The (10-10) surface plane of hexagonal SrMgAl4 [P6/mmm, No. 191] (film thickness 16.1 Å) was studied in LDA, where its electron work function equals 4.16 eV. The (010) surface plane of orthorhombic BaCuTe2O7 [Ama2, No. 40] (outermost layer half a plane of O, subsurface O, from the bulk band edges) was studied in r2SCAN, where its valence band maximum below the vacuum level equals 7.58 eV. Within PBEsol, a Fe atom occupying a W lattice site in cubic V2W [Fd-3m, No. 227] (with 12.5% iron) is found to have a unit-cell parameter a of 6.900 angstrom, an average distance from the impurity site to the 16 nearest atoms of 2.877 angstrom and a change in average atomic volume of -0.888 %. An In self-interstitial in ZB indium monoarsenide (growth conditions giving the lowest defect formation energy) was studied in r²SCAN+rVV10 with HSE06 band edges (remark: further charges may be stable), where its defect formation energy at mid-gap equals 1.85 eV. orthorhombic lanthanum yttriate [Ibca, No. 73] was studied in r2SCAN, where its La 5d orbital occupancy per atom equals 1.2, its DOS-weighted average of E − E_VBM over occupied La 5d states equals -1.86 eV, its La 4f orbital occupancy per atom equals 0.2, its DOS-weighted average of E − E_VBM over occupied La 4f states equals -0.89 eV, its Y 4d orbital occupancy per atom equals 1.2 and its DOS-weighted average of E − E_VBM over occupied Y 4d states equals -1.77 eV. Within r2SCAN, tetragonal BaMgAsF [P4/nmm, No. 129] (evaluated at temperature T = 300 K) is found to have a lattice thermal conductivity along the a axis of 6.4 W/m-K, a LTC along the b-axis of 6.4 W/m-K and a κ_lat (c axis) of 2.7 W/m-K. Within HSE06 with spin–orbit coupling, holes in ZnTaO3 [P-1] is found to have a peak thermoelectric power factor per relaxation time at 300 K of 13 ×10¹⁰ W/(m K² s), a peak thermoelectric power factor per relaxation time at 600 K of 33 ×10¹⁰ W/(m K² s) and a peak thermoelectric power factor per relaxation time at 900 K of 49 ×10¹⁰ W/(m K² s). PdSb2S4 [P21/c] was studied in HSE06 with spin–orbit coupling, where its 900 K intrinsic carrier concentration equals 2.7e+16 per cm³. Within r2SCAN, monoclinic AgIn(SO4)2 [C2/m, No. 12] is found to have a V_zz at the S nucleus of -2.99 ×10²¹ V/m², an electric field gradient asymmetry η at the sulfur nucleus of 0.17, an abs(C_Q) for S of 5.02 MHz and a highest S NQR frequency of 2.52 MHz. monoclinic Ba2Pb3O8 [C2/m, No. 12] was studied in r2SCAN, where its shear modulus of elasticity equals 28 GPa and its tensile modulus equals 75 GPa. Within r²SCAN shifted to the HSE06 gap, triclinic BaCrPuN4 [P-1, No. 2] is found to have a calculated offset of the absorption onset above the band gap of 0.15 eV, a photon energy hν at the 10 per micron onset of direct absorption of 2.35 eV, a direct-transition absorption coefficient α(589 nm) of 8.5 per μm and an ideal PCE at 0.5 μm absorber thickness (direct transitions only) of 21.3 %. 2H-tungsten(IV) selenide [P6_3/mmc, No. 194] was studied in r²SCAN+rVV10, where its E_f equals -0.61 eV/atom. Experimentally, WSe2 (P63/mmc) has a formation enthalpy of -190.2 kJ/mol (298.15 K, third-law evaluation of vapour pressures at 1173-1423 K, uncertainty 10 kJ/mol, Knudsen effusion). orthorhombic Cr4AlGa [Cmmm, No. 65] was studied in PET-OMat-S (machine-learned potential), where its cell volume per atom equals 12.6 Å³ per atom. CaCu5-type GdFe5 [P6/mmm, No. 191] was studied in r2SCAN, where its E_f equals 0.00 eV/atom. I4/mcm Mo5Ge3(100) on P63/mmc Zr(10-10) was studied in r²SCAN+rVV10, where its ideal work of separation equals 3.55 J m⁻², its minimum interfacial distance equals 2.60 angstrom and its contact potential difference V_CPD equals 0.21 eV. A Sn atom occupying a Te lattice site in moncheite (platinum ditelluride) (substitution level 1/18) was studied in r²SCAN+D3(BJ)-ATM, where its ΔE_sub equals -0.22 eV. Within r²SCAN+rVV10, tetragonal Cs4BiSbCl12 [I4_1/amd, No. 141] is found to have a F_vib including zero-point energy at 50 K of 22 meV atom⁻¹, a F_vib including zero-point energy at 100 K of 15 meV atom⁻¹, a F_vib including zero-point energy at 200 K of -13 meV atom⁻¹, a F_vib including zero-point energy at 298 K of -53 meV atom⁻¹, a F_vib including zero-point energy at 600 K of -217 meV atom⁻¹ and a F_vib including zero-point energy at 1000 K of -495 meV atom⁻¹. rhombohedral RbCeTeSe [R3m, No. 160] was studied in r²SCAN+rVV10, where its energy above the convex hull equals 11 meV atom⁻¹, its crystal binding energy relative to isolated atoms equals 4.43 eV/atom, its ρ equals 4.96 g cm⁻³ and its DFT+SOC formation energy equals -1.825 eV/atom. hexagonal Sc3Zr3RhTe2 [P-62m, No. 189] was studied in r2SCAN, where its real part of the dielectric function at 633 nm equals -1.4 and its imaginary part of the relative permittivity at 633 nm equals 21. Within r2SCAN, tetragonal Ti5NiN [P4/nmm, No. 129] (remark: the magnetic order is undecided) is found to have a net spin moment of 0.00 μ_B/atom. Within r2SCAN, Sc3PtGa5 [P-62m] is found to have an intrinsic resistivity at 300 K of 28.0 micro-ohm cm. Within r²SCAN with HSE06 band edges, Li on Ta's site in Li5TaO5 [C2/m] (remark: further charges may be stable) is found to have a no. of unpaired e⁻ (charge -2) of 2, a no. of unpaired e⁻ (charge -3) of 1 and a no. of unpaired e⁻ (charge -4) of 0.00. Within PBEsol, corundum-type Mg4Ta2O9 (remark: the highest polar mode's) is found to have a zone-center TO phonon frequency of 750 cm^-1. orthorhombic Fe5Si3 [Pbam, No. 55] was studied in r2SCAN, where its average QTAIM atomic volume of Fe equals 10.7 Å3 and its average QTAIM atomic volume of Si equals 12.2 Å3. monoclinic Cd2Zn2Te3Se [C2, No. 5] was studied in HSE06 with spin–orbit coupling, where its intrinsic thermopower at 900 K equals -565 μV/K. triclinic Ag10Si3S11 [P-1, No. 2] was studied in r2SCAN, where its cell volume per atom equals 20.5 Å³ per atom. monoclinic Tl3HoSb2Se6 [C2/m, No. 12] was studied in r²SCAN+rVV10, where its CBM effective mass equals 0.22 m_e. orthorhombic La2NiAu [Pmc2_1, No. 26] was studied in r2SCAN, where its shortest Ni–Au bond length equals 2.87 angstrom, its shortest La–Ni bond length equals 2.96 angstrom and its shortest La–Au bond length equals 3.08 angstrom. Within r²SCAN+rVV10, monoclinic NaPb2CeTe4 [P2/m, No. 10] is found to have an energy above the convex hull of 33 meV atom⁻¹, a crystal binding energy relative to isolated atoms of 3.71 eV/atom, a ρ of 6.68 g cm⁻³ and a DFT+SOC formation energy of -0.935 eV/atom. Within r²SCAN+rVV10, a TaO2 (100) [P4_2/mnm]/BAs (110) [F-43m] stack (remark: this method failed a lab check: work of separation) is found to have an ideal work of separation of 1.35 J m⁻². tetragonal SrCoF4 [I4_1/a, No. 88] was studied in r²SCAN+U, where its net spin moment equals 0.00 μ_B/atom. orthorhombic Sr2CdO3 [Immm, No. 71] was studied in PBEsol, where its minimum optical phonon frequency ω_min at the Γ point (imaginary modes negative) equals 70.48 cm^-1, its mean electronic dielectric constant ε_∞ equals 4.651 and its static refractive index n(0) averaged over directions equals 2.157.